Simulation summary

TlCaSeBr (space group R3m) by r2SCAN+rVV10 → formation energy relative to the convex hull 33 meV atom⁻¹, E_coh per atom 3.80 eV atom⁻¹, crystal density 5.43 g/cm^3, spin-orbit-corrected formation energy per atom -1.578 eV atom⁻¹
CH₂N₄O (space group #92) by r2SCAN+rVV10 → band-gap shift per unit pressure -116 meV/GPa, calculated ∂Eg/∂(ln V) 1.65 eV, calculated dE_g^dir/d ln V 1.63 eV, bulk modulus (K) 14.2 GPa
SnGa₄Mg₅ (space group #123) by r2SCAN meta-GGA → CIE L* 88, CIE 1976 a* coordinate 10, CIELAB b* (+ yellow, − blue) -4, chroma C* 11
Au₇Pd₅ (space group #12) by r2SCAN meta-GGA → Pd 4d electron count per atom (filled states) 9.4, barycentre of the filled part of the Pd 4d band referenced to the Fermi energy -2.01 eV, Au 5d electron count per atom (filled states) 9.7, barycentre of the filled part of the Au 5d band referenced to the Fermi energy -4.03 eV
cubic TmH₂ by r2SCAN meta-GGA → Fermi-level density of states 0.19 per eV per atom
Zn₃Hg₂MgTe₆ (space group #156), uniaxially strained by -1.2% along [0001] by PET-OMAD-S+D3(BJ) (machine-learned potential) → volume 29.7 A^3/atom
LuRu3B2 (space group P6/mmm) by r2SCAN meta-GGA → Vzz(Lu) 16.1 ×10²¹ V/m², (Vxx − Vyy)/Vzz at the Lu site 0.00, unsigned quadrupole coupling constant (QCC) of Lu 1358 MHz, position of the highest-frequency peak in the lutetium NQR spectrum 291 MHz, Vzz(Ru) -6.84 ×10²¹ V/m², (Vxx − Vyy)/Vzz at the Ru site 0.73
Zn₂Au₃Ta (space group #123) by DFT-LDA (remark: doubtful: it includes the strain energy of another functional's geometry) → enthalpy of formation -0.19 eV atom⁻¹
AlGe₂Sb (space group #122) by r2SCAN+rVV10 → r2SCAN-BTE κl ∥ a at 300 K 20.11 W m⁻¹ K⁻¹, r2SCAN lattice thermal conductivity κL in the b direction at 300 K from the phonon Boltzmann equation 20.11 W m⁻¹ K⁻¹, κL along c at 300 K (r2SCAN-BTE) 16.75 W m⁻¹ K⁻¹, phonon mean free path at 50% cumulative lattice thermal conductivity at 300 K (BTE, r2SCAN) 202.3 nm, κL (avg., isotopically pure, 300 K, r2SCAN-BTE) 20.22 W m⁻¹ K⁻¹, four-phonon contribution to the total scattering rate of heat-carrying phonons at 300 K (BTE, r2SCAN) 11.3 %
CuO (space group #131), 300 K by r2SCAN meta-GGA → phonon frequency below which 50% of the heat is carried for a grain size of 100 nm 108 1/cm, phonon frequency below which 90% of the heat is carried for a grain size of 100 nm 234 1/cm
Sn₃S₄Se₂ (space group #12) by DFT-LDA → Hill shear modulus 23.75 GPa, Young's modulus (Voigt–Reuss–Hill average) 59.37 GPa, isotropic Poisson ratio (VRH) 0.250
BaSbSe2F (space group P4/nmm) by r2SCAN+rVV10 → n-type DOS effective mass 0.78 m_0, CB effective density of states at 300 K 1.7e+19 per cm³, energy of the next conduction band above the lowest one 0.00 eV, hole effective mass 0.078 m_0, mh* (DOS) 0.59 m_0, valence-band effective DOS at 300 K 1.1e+19 per cm³